Computed values

Formula, Symmetry, Case, Theory, Remark, "E_bind (Ti_Hf^{•} + N_i^{•••} + h⁺ ⇌ (Ti_Hf-N_i)^{•••••}, isolated defects minus complex) [eV]"
monoclinic HfO2, P21/c, Ti on Hf's site next to interstitial N, HSE06, Ti_Hf–N_i(+5) may not be converged; Ti_Hf–N_i can rearrange into a lower defect; N_i can rearrange into a lower defect, 1.33